Calculated properties

Formula, Space group, System, Functional, Remark, Result
La3Ru2Si4, #12, -, r²SCAN, "metallic, and in good metals electrons carry most of the heat", B/G 2.19; longitudinal speed of sound 4.94 km s⁻¹; transverse sound velocity 2.63 km s⁻¹; average speed of sound 2.94 km s⁻¹; characteristic Debye temperature Θ 315 K; lower limit of lattice thermal conductivity 0.74 W/m-K
eskolaite (chromia), -, "v_Cr⁰ center, Cr-rich growth conditions", r²SCAN+U, -, energy of formation 6.9 eV